B8AsP3Sb4 (C2) / DFT-r2SCAN / cell volume 474.4 Å³ / number of atoms in the cell 32
InAgSi2O6 (I-42m) / DFT-PBE / cell volume 189.5 Å³ / number of atoms in the cell 20
Sr2Au3 (No. 166) / r2SCAN+rVV10 / cell volume (hexagonal axes, 30 atoms) 870.6 Å³
ordered Hf0.5Ti0.5Te5 (No. 38) / PBE+D3(BJ) / cell volume (24 atoms) 746.3 Å³
titanium(IV) oxide (TiO2) (No. 152) / DFT-r2SCAN / cell volume 177.1 Å³ / number of atoms in the cell 9
CuTaSe2 (No. 58) / r2SCAN+rVV10 / cell volume (16 atoms) 293.6 Å³
Cu8Li5Zn (No. 12) / PET-MAD-S 1.6 (machine-learned potential) / cell volume 336.8 Å³ / number of atoms in the cell 28
CO2 (Pa-3) / DFT-r2SCAN / cell volume (12 atoms) 173.5 Å³
Pt6Cu5As (No. 71) / DFT-r2SCAN / cell volume 330.0 Å³ / number of formula units Z 2
MnFe2PtNi4 (No. 123) / DFT (LDA) / cell volume (Z = 1) 87.81 Å³
MgCd2ZnO4 (Amm2) / DFT-r2SCAN / cell volume 222.0 Å³ / number of formula units Z 2
NaY2RuO6 (No. 14) / DFT-r2SCAN / cell volume (20 atoms) 242.6 Å³ / volume per atom 12.13 Å³
MnRh2Al3 (P4/mmm) / PET-OMat-S (machine-learned potential) / cell volume 79.90 Å³ / number of atoms in the cell 6 / volume per atom 13.32 Å³
Ag3Sn4Se8 (No. 12) / r2SCAN+rVV10 / cell volume 718.5 Å³ / number of formula units Z 2
Ba2IrBiO6 (No. 2) / DFT-r2SCAN (remark: doubtful) / cell volume (Z = 1) 152.8 Å³
Mg4AuSn (No. 97) / DFT-r2SCAN / cell volume (Z = 2) 263.7 Å³ / volume per atom 21.97 Å³
BaSnCl4 (No. 123) / SCAN / cell volume (Z = 1) 179.4 Å³
ScIr6Sn (No. 225) / DFT-r2SCAN / cell volume 487.7 Å³ / number of atoms in the cell 32 / volume per atom 15.24 Å³
alpha-CsCl (Pm-3m) / PBE+D3(BJ) / cell volume (2 atoms) 71.15 Å³
Tl5InI6 (No. 12) / r2SCAN+rVV10 / cell volume (Z = 2) 1004 Å³ / volume per atom 41.82 Å³
MgGePAs (No. 24) / WC / cell volume 372.7 Å³ / number of formula units Z 4
HfNb3Co8Cu4 (No. 221) / DFT-PBEsol / cell volume 194.0 Å³ / number of formula units Z 1 / volume per atom 12.13 Å³
magnesium gallium selenide (MgGa2Se4) (No. 121) / PET-OMat-S (machine-learned potential) / cell volume 365.5 Å³ / number of atoms in the cell 14
PbGe3C2 (No. 156) / PET-MAD-S 1.6 (machine-learned potential) / cell volume 107.3 Å³ / number of atoms in the cell 6 / volume per atom 17.89 Å³